LDA (VWN) run on ordered Zn0.5Hg0.5TiO3 [R3, #146] (remark: doubtful: it includes the strain energy of another functional's geometry) finished: mixing enthalpy with respect to R-3 ZnTiO3 and R-3 HgTiO3 = 16.05 meV per atom